Pd3PtCu4 (P4/mmm) by r2SCAN → rigidity modulus 40.9 GPa, modulus of elasticity 114 GPa, ν 0.40, ρ 12 g/cm³, bulk modulus 181 GPa, Ranganathan–Ostoja-Starzewski anisotropy index 14
Hf3Pd4Bi2Sb2 (I-42m) by r2SCAN → rigidity modulus 42.5 GPa, modulus of elasticity 113 GPa, ν 0.33, ρ 10.5 g/cm³, bulk modulus 109 GPa, Ranganathan–Ostoja-Starzewski anisotropy index 0.22
LaGa2Al2 (I4/mmm) by r2SCAN → rigidity modulus 37 GPa, modulus of elasticity 96 GPa
Au2ZrAl (Fm-3m) by r2SCAN → rigidity modulus 20 GPa, modulus of elasticity 58 GPa